| Crystal | Symmetry | Theory | Resistivity at 300 K of a square wire 8 nm wide in r2SCAN, with any correction for spin-orbit coupling [μΩ cm] | Drude lifetime of the electrons at 300 K in r2SCAN, with any correction for spin-orbit coupling [fs] | Phonon-limited resistivity at 77 K by Ziman's formula in r2SCAN, with any correction for spin-orbit coupling [μΩ cm] | Plasma energy in r2SCAN, with any correction for spin-orbit coupling [eV] | Rise of the phonon-limited resistivity with temperature at 300 K in r2SCAN, with any correction for spin-orbit coupling [% per K] | Ratio of the highest to the lowest resistivity by direction in r2SCAN, with any correction for spin-orbit coupling |
|---|---|---|---|---|---|---|---|---|
| AlCa2Si3 | Imm2 | DFT (r2SCAN) | 36.0 | 7.7 | 5.79 | 4.12 | 0.371 | 2.12 |
| WC-type chromium monocarbide | P-6m2 | DFT (r2SCAN) | 15.6 | 25.1 | 0.29 | 3.87 | 0.588 | 1.37 |